Simulation summary

According to r²SCAN with spin–orbit coupling, tetragonal In2ZnTe4 (No. 111) (remark: The undoped crystal's own electrons and holes change the coefficient by 10 μV/K or more up to 10¹⁸ per cm³ at 900 K, and the second set's often at heavier doping and lower temperature too. Those values hang on the gap, and on giving electrons and holes the same relaxation time. r2SCAN usually makes a gap too narrow. HSE06 gives these bands a gap of 1.23 eV) has an intrinsic a-axis conductivity normalised by the relaxation time τ at 600 K of 0.00044 ×10¹⁸ per Ω m s, an intrinsic a-axis conductivity normalised by the relaxation time τ at 900 K of 0.020 ×10¹⁸ per Ω m s, a conductivity-to-relaxation-time ratio (undoped, c direction, 600 K) of 0.00048 ×10¹⁸ per Ω m s and a conductivity-to-relaxation-time ratio (undoped, c direction, 900 K) of 0.021 ×10¹⁸ per Ω m s.